According to r2SCAN, Pt₃GaB in P2₁/m has an average interband ε₂ between 800 and 2500 nm of 30.

According to r2SCAN, La₂RhCuAu in P2₁/m has an average interband ε₂ between 800 and 2500 nm of 38.

At the r²SCAN+rVV10 level, Y₆BiAs₃P₂ in C2/m shows an average interband ε₂ between 800 and 2500 nm of 7.5.

According to r2SCAN, Ti₂Rh₅Ir in Amm2 has an average interband ε₂ between 800 and 2500 nm of 40.

At the r2SCAN level, Y₂MgZn₃ in P3̄m1 shows an average interband ε₂ between 800 and 2500 nm of 37.

According to r2SCAN, Ti₂PtCu₃ in Fddd has an average interband ε₂ between 800 and 2500 nm of 46.

According to r2SCAN, Y5Rh2Ir in Pbam has an average interband ε₂ between 800 and 2500 nm of 38.

According to r2SCAN, V₂FeRu₃ in P4/mmm has an average interband ε₂ between 800 and 2500 nm of 41.